Mg2P2SnTe (space group #119) by r2SCANh => total magnetic moment 0.00 μB per formula unit